Computed values

cubic Sc4N3H (Pm-3m, cubic) was studied in r²SCAN, where its volume of the conventional unit cell equals 90.96 Å³ and its number of formula units Z equals 1.